First-principles data

BaYIn2 (space group P4/mmm) | DFT-r2SCAN | atomic volume: 32.0 Å^3/atom